Calculated properties

Formula & Functional & Remark & Formation energy [eV per atom] \\
\hline
A15 PtV$_3$ & LAK & doubtful: it includes the strain energy of another functional's geometry & -0.47 \\